Formula, Symmetry, Method, Result
AgAu₄Sn, C2/m, r²SCAN, energy above hull 53 meV/atom; cohesive energy 3.33 eV/atom; states at Fermi level 0.25 per eV per atom; unenhanced Sommerfeld coefficient 3.48 mJ/(mol K²); density 15.28 g/cm³; formation energy with spin-orbit coupling -0.023 eV/atom
Sc₄C₂Bi, R-3m, r²SCAN, energy above hull 61 meV/atom; cohesive energy 5.48 eV/atom; states at Fermi level 0.30 per eV per atom; unenhanced Sommerfeld coefficient 4.90 mJ/(mol K²); density 5.28 g/cm³; formation energy with spin-orbit coupling -0.664 eV/atom
Mg₃Ir₂Ga₉, Immm, r²SCAN, energy above hull 75 meV/atom; cohesive energy 3.48 eV/atom; states at Fermi level 0.23 per eV per atom; unenhanced Sommerfeld coefficient 7.7 mJ/(mol K²); density 7.73 g/cm³; formation energy with spin-orbit coupling -0.268 eV/atom
RuAuZn, P4/nmm, r²SCAN, energy above hull 43 meV/atom; cohesive energy 3.84 eV/atom; states at Fermi level 0.44 per eV per atom; unenhanced Sommerfeld coefficient 3.12 mJ/(mol K²); density 13.48 g/cm³; formation energy with spin-orbit coupling -0.113 eV/atom
La3Al4Ge4, C2/m, r²SCAN, energy above hull 99 meV/atom; cohesive energy 4.38 eV/atom; states at Fermi level 0.31 per eV per atom; unenhanced Sommerfeld coefficient 7.9 mJ/(mol K²); density 5.44 g/cm³
Sc₆RhPd₂, Immm, r²SCAN, energy above hull 65 meV/atom; cohesive energy 4.82 eV/atom; states at Fermi level 0.80 per eV per atom; unenhanced Sommerfeld coefficient 17.01 mJ/(mol K²); density 5.37 g/cm³
Fe₃NiSb₁₂, R-3, r²SCAN, energy above hull 25 meV/atom; cohesive energy 3.09 eV/atom; states at Fermi level 0.09 per eV per atom; unenhanced Sommerfeld coefficient 3.4 mJ/(mol K²); density 7.33 g/cm³; formation energy with spin-orbit coupling -0.010 eV/atom
CoMnRuO₆, P4₂nm, r2SCAN+U, energy above hull 25 meV/atom; states at Fermi level 0.13 per eV per atom; unenhanced Sommerfeld coefficient 2.79 mJ/(mol K²); density 6.06 g/cm³
ordered NiGa₀.₂₅Al₀.₇₅, P4/mmm, r²SCAN, energy above hull 8 meV/atom; cohesive energy 4.63 eV/atom; states at Fermi level 0.40 per eV per atom; unenhanced Sommerfeld coefficient 1.88 mJ/(mol K²); density 6.79 g/cm³
EuAu₂GeSi, I4mm, r²SCAN, energy above hull 0.0 meV/atom; cohesive energy 4.08 eV/atom; states at Fermi level 0.47 per eV per atom; unenhanced Sommerfeld coefficient 5.50 mJ/(mol K²); density 10.75 g/cm³; formation energy with spin-orbit coupling -0.580 eV/atom
Sr₂Ni₃ZnGe₄, P-4m2, r²SCAN, energy above hull 38 meV/atom; cohesive energy 3.92 eV/atom; states at Fermi level 0.45 per eV per atom; unenhanced Sommerfeld coefficient 10.7 mJ/(mol K²); density 6.61 g/cm³
Ti₂Cd, I4/mmm, r²SCAN, energy above hull 0.0 meV/atom; cohesive energy 3.56 eV/atom; states at Fermi level 0.56 per eV per atom; unenhanced Sommerfeld coefficient 3.96 mJ/(mol K²); density 6.34 g/cm³